Simulation summary

We ran r2SCAN on Pd7Ge2Sb in I4/mmm and found that its dNN(Pd–Ge) is 2.48 Å and its dNN(Pd–Sb) is 2.85 Å.

We ran r2SCAN+rVV10 on Cs4ThSe4 in C2/m and found that its dNN(Th–Se) is 2.86 Å and its dNN(Cs–Se) is 3.40 Å.